Simulation summary

Mg<sub>2</sub>Cd<sub>2</sub>TeSe<sub>3</sub> (space group C2), silver incorporated on the cadmium sublattice
functional: the study of a defect (r2SCAN+rVV10, along one configuration coordinate)
full width at half height of the defect luminescence band at 300 K: 0.27 eV
defect electron-phonon coupling strength (Huang-Rhys S): 9.1

TiV<sub>2</sub>O<sub>7</sub> (space group Pa-3), indium incorporated on the titanium sublattice
functional: the study of a defect (r2SCAN, along one configuration coordinate)
full width at half height of the defect luminescence band at 300 K: 0.63 eV
defect electron-phonon coupling strength (Huang-Rhys S): 11.4